CuIn5Se4S4 (P-42m), holes by r2SCAN+SOC (remark: The undoped crystal's own electrons and holes change the coefficient by 10 μV/K or more up to 10¹⁹ per cm³ at 600 K and up to 10²⁰ at 900 K, and the second set's often at heavier doping and lower temperature too. Those values, of which some even have their sign reversed, hang on the gap, and on giving electrons and holes the same relaxation time. r2SCAN usually makes a gap too narrow. HSE06 gives these bands a gap of 1.34 eV; The holes are so heavy that they may hop rather than move in bands, which the calculation assumes) -> Seebeck coefficient at 900 K (doping 1e+18 per cm³) -299 μV/K, Seebeck coefficient at 900 K (doping 1e+20 per cm³) 396 μV/K, Seebeck coefficient at 900 K (doping 1e+21 per cm³) 242 μV/K
ordered ZnTe0.75Se0.25 (P-43m) by HSE06+SOC -> undoped conductivity over relaxation time (900 K) 5.8e-05 ×10¹⁸ per Ω m s
nickel iridium oxide NiIr2O6 (P321), (10-10) facet by r2SCAN meta-GGA -> surface energy 1.6 J/m²
chromium vanadium sulfide CrVS3 (R-3) by r2SCAN meta-GGA -> formation energy -1.1 eV per atom